Simulation summary

* AuIBr (P-1): DFT-HSE06 calculated energy band gap 0.00 eV